Computed values

At the DFT (r2SCAN) level, LaFe4Ge6 in I-42m shows a net magnetization of 0.00 μB per atom.

According to DFT (r2SCAN), ZrMn2GeC in Cmcm has a net magnetization of 0.00 μB per atom.

According to DFT (r2SCAN), CrMnRuV in No. 216 has a net magnetization of 0.51 μB per atom.

At the r²SCAN+U level, CuSiO3 in P2/m shows a net magnetization of 0.00 μB per atom.

At the DFT (r2SCAN) level, AgBa₂O₈P₂ in No. 12 shows a net magnetization of 0.00 μB per atom.

At the hybrid DFT (HSE06) level, AgCuHgSnS4 in I-4 shows a net magnetization of 0.00 μB per atom.

According to HISS, Fe₄PdPt₄ in No. 139 (remark: doubtful: the cells may be in different spin or electronic states, so their differences needn't come from the stated change) has a net magnetization of 1.78 μB per atom.

At the DFT (r2SCAN) level, Al₂CrNiRh₂Ti₂ in No. 115 shows a net magnetization of 0.14 μB per atom.

According to DFT (r2SCAN), PdSi₂ in No. 225 has a net magnetization of 0.00 μB per atom.

According to r²SCAN+rVV10, NaCd2InTe4 in I-4 has a net magnetization of 0.00 μB per atom.

At the DFT (r2SCAN) level, AlGeZr₆ in No. 8 shows a net magnetization of 0.00 μB per atom.

At the DFT-LDA level, Mn2TiS4 in C2/m shows a net magnetization of 0.88 μB per atom.